HSE06 gives AuTeCl in P2_1/c, #14 a computed 1L band gap of 2.10 eV. HSE06 gives C2H6ClCuSe in P2_1/c, #14 a computed 1L band gap of 4.10 eV.